Simulation summary

La2Ru2Si2B (C2/m) by r2SCAN -> reflectance (λ = 450 nm) 43 %, reflectance (λ = 550 nm) 46 %, reflectance (λ = 633 nm) 42 %, reflectance (λ = 650 nm) 41 %
AlF3(01-12) on top of CoF2(100) by r²SCAN+rVV10 with HSE06 band edges -> E_v(AlF3) - E_v(CoF2) -3.52 eV, E_c(AlF3) - E_c(CoF2) 2.26 eV
Zr4NiP (P4/mcc), Pt substituting for Ni, 12.5% Pt by r²SCAN+rVV10+SOC -> DOS within ~0.4 eV of E_F 0.844 states/eV per atom
SnS (Cmc21), holes by r²SCAN + SOC -> peak thermoelectric power factor per relaxation time at 300 K for a thermopower magnitude of 100 μV/K or more 6.2 ×10¹⁰ W/(m K² s), peak thermoelectric power factor per relaxation time at 600 K for a thermopower magnitude of 100 μV/K or more 37 ×10¹⁰ W/(m K² s)